Simulation summary

Crystal & Symmetry & Functional & DOS at EF [per eV per atom] \\
\hline
orthorhombic FeYZr₂ & Immm & DFT (r2SCAN) & 0.76 \\
tetragonal CaGe₂MgRu₂ & P4mm & DFT (r2SCAN) & 0.40 \\
rhombohedral CoLa₆PdRh₂ & R3 & DFT (r2SCAN) & 0.76 \\
orthorhombic Au₅Cu₆Si & Immm & DFT (r2SCAN) & 0.26 \\
orthorhombic Mg₃Rh₂Zr & Amm2 & DFT (r2SCAN) & 0.36 \\
Ti6FeTe2 & P-62m & DFT (r2SCAN) & 0.74 \\
rhombohedral Se₃SiTe₄Y₈ & R3̄m & r2SCAN+rVV10 & 0.39 \\
cubic GaNiSn & F4̄3m & DFT (r2SCAN) & 0.31 \\
hexagonal GaMgPd & P6̄m2 & DFT (r2SCAN) & 0.26 \\
monoclinic Au₂Cu₅Pd₂ & C2/m & DFT (r2SCAN) & 0.29 \\
monoclinic As₄Co₂Hf₃Pd₂ & Pm & DFT (r2SCAN) & 0.43 \\
Y2TaRh4Ge3 & P-4m2 & DFT (r2SCAN) & 0.51 \\